At the HSE06 level, ordered InSb0.5P0.5 (I-42d) shows an n-type Fermi surface complexity factor Nv*K* from HSE06 of 0.9, a me* (HSE06, lightest direction) of 0.05 m0, a largest principal electron effective mass (HSE06) of 0.05 m0, a HSE06 minimum direct CB1–CB2 splitting near the CBM of 1.06 eV, an assured electron Fermi-surface complexity factor Nv*K* at the HSE06 level of 0.9 and an assured electron density-of-states effective mass (HSE06) of 0.05 m0.

According to HSE06, calcium orthostannate (Ca2SnO4) (Pbam) has an n-type Fermi surface complexity factor Nv*K* from HSE06 of 1, a me* (HSE06, lightest direction) of 0.32 m0, a largest principal electron effective mass (HSE06) of 0.46 m0, a HSE06 minimum direct CB1–CB2 splitting near the CBM of 1.42 eV, an assured electron Fermi-surface complexity factor Nv*K* at the HSE06 level of 1 and an assured electron density-of-states effective mass (HSE06) of 0.39 m0.